DFT (r2SCAN) run on ScCoZn (Pnma) finished: N(E_F) = 0.53 per eV per atom
DFT (r2SCAN) run on ordered NiIn0.5Ga2.5 (Immm) finished: N(E_F) = 0.32 per eV per atom
DFT (r2SCAN) run on Y2Ir3Al5 (Cmc21) finished: N(E_F) = 0.45 per eV per atom
DFT (r2SCAN) run on SrCu5Al7 (Imm2) finished: N(E_F) = 0.23 per eV per atom
DFT (r2SCAN) run on Ca3MgIn2 (Cmmm) finished: N(E_F) = 0.53 per eV per atom
DFT (r2SCAN) run on C15 YPt2 finished: N(E_F) = 0.45 per eV per atom
DFT (r2SCAN) run on Ca2LaRh2 (Immm) finished: N(E_F) = 0.46 per eV per atom
DFT (r2SCAN) run on CaY5Mg4 (P4/mmm) finished: N(E_F) = 0.90 per eV per atom
DFT (r2SCAN) run on Sr2MgTaO6 (Fm-3m) finished: N(E_F) = 0.33 per eV per atom
DFT (r2SCAN) run on Hf3NiIr2Ga2Al (Amm2) finished: N(E_F) = 0.21 per eV per atom
DFT (r2SCAN) run on LiPaIr (P4/nmm) finished: N(E_F) = 0.49 per eV per atom
DFT (r2SCAN) run on La5Co2Al3 (Cmcm) finished: N(E_F) = 0.89 per eV per atom
DFT (r2SCAN) run on ZrMn6Ga6 (Imm2) finished: N(E_F) = 0.40 per eV per atom
DFT (r2SCAN) run on Pd2ZrIn (P63/mmc) finished: N(E_F) = 0.61 per eV per atom
r²SCAN+rVV10 run on La6Ge2Sb3Te (C2/m) finished: N(E_F) = 0.52 per eV per atom
DFT (r2SCAN) run on Ca2Pt3ZnAl4 (P-4m2) finished: N(E_F) = 0.48 per eV per atom
DFT (r2SCAN) run on La8AuIn2 (C2/m) finished: N(E_F) = 0.81 per eV per atom
DFT (r2SCAN) run on CaNi4B4 (P42/n) finished: N(E_F) = 0.44 per eV per atom
DFT (r2SCAN) run on TaNbMnB4 (Imm2) finished: N(E_F) = 0.24 per eV per atom
DFT (r2SCAN) run on Zr2TaRu (Imm2) finished: N(E_F) = 0.80 per eV per atom
DFT (r2SCAN) run on Ta3Ru (Immm) finished: N(E_F) = 0.46 per eV per atom
DFT (r2SCAN) run on Sc6TeSe5 (C2/m) finished: N(E_F) = 0.57 per eV per atom
DFT (r2SCAN) run on Mg10Zn3In3 (P-62m) finished: N(E_F) = 0.33 per eV per atom
DFT (r2SCAN) run on V5CoRu6 (Cmmm) finished: N(E_F) = 0.75 per eV per atom